Simulation summary

Task: estimate the r2SCAN+D3(BJ) result for CdCa<sub>2</sub>O<sub>3</sub> (Immm, #71).
Answer: cell volume V 159.6 Å³ and number of atoms in the cell 12

Q: What does DFT-HSE06 give for Cu<sub>4</sub>AuLa (F-43m, #216)?
A: The cell volume V (24 atoms) is 389.6 Å³ and the volume per atom is 16.23 Å³.

Q: What does rev-vdW-DF2 give for VReS4 (#160)?
A: The cell volume V (hexagonal axes) is 299.6 Å³, the number of formula units Z is 3 and the volume per atom is 16.64 Å³.

Q: What does MACE-MPA-0 (machine-learned potential) give for bismuth oxysulfide (I4/mmm, #139)?
A: The cell volume V (10 atoms) is 178.9 Å³.

Task: estimate the DFT-PBEsol result for PdTlCsSe<sub>2</sub> (Imm2, #44).
Answer: cell volume V (Z = 2) 290.9 Å³

Q: What does r2SCAN+rVV10 give for Pt2Bi3Te (P-3m1)?
A: The cell volume V (12 atoms) is 316.8 Å³.

Q: What does DFT-r2SCAN give for Nb<sub>8</sub>Ba<sub>5</sub>KRbO<sub>26</sub> (P2/m, #10)?
A: The cell volume V (Z = 1) is 644.1 Å³ and the volume per atom is 15.71 Å³.

Task: estimate the DFT-PBE result for fcc platinum.
Answer: cell volume V (4 atoms) 62.49 Å³